Simulation summary

Calculations on La4Te3 in R-3m with LDA yield a volume of the unit cell (hexagonal axes, 21 atoms) of 715.3 Å³.
Calculations on Ti2Sn in P63/mmc with LDA yield a volume of the unit cell of 103.0 Å³ and a number of atoms in the cell of 6.
With PET-OMAD-S+D3(BJ) (machine-learned potential), we obtain for BiAsS3 in Pmn21 a volume of the unit cell of 426.3 Å³ and a number of atoms in the cell of 20.
With LDA, we obtain for Mg4Pt2InAl in P-6m2 a volume of the unit cell (8 atoms) of 144.6 Å³.
With PET-OMat-S (machine-learned potential), we obtain for YGa3N4 in C2/m a volume of the unit cell (Z = 2) of 182.9 Å³ and a volume per atom of 11.43 Å³.
Calculations on RaSrCaMoO6 in F-43m with r²SCAN yield a volume of the unit cell (40 atoms) of 587.2 Å³ and a volume per atom of 14.68 Å³.
With rev-vdW-DF2, we obtain for HfZr3Si4 in Pm a volume of the unit cell of 139.5 Å³, a number of formula units Z of 1 and a volume per atom of 17.44 Å³.
With r²SCAN, we obtain for Cs3AlCl6 in Fm-3m a volume of the unit cell (Z = 4) of 1374 Å³.